First-principles data

| crystal | symmetry | case | theory | hole mobility from full matrix elements, along the best axis [cm²/(V s)] | hole mobility in the basal plane, where the crystal is tetragonal, trigonal or hexagonal [cm²/(V s)] | hole mobility along c, where the crystal is tetragonal, trigonal or hexagonal [cm²/(V s)] | weighted hole mobility, the mobility times the density-of-states mass to the power 3/2 [cm²/(V s)] | momentum relaxation time of holes [fs] | size of the Seebeck coefficient with 10¹⁸ holes per cm³, by that model [μV/K] |
|---|---|---|---|---|---|---|---|---|---|
| LaCdAsO | P4/nmm, no. 129 | carriers: holes | PBEsol, with HSE06's band energies | 98 | 98 | 29 | 28 | 21 | 380 |